Y2V2O7 (space group Fd-3m); DFT-r2SCAN; bulk elastic modulus: 211 GPa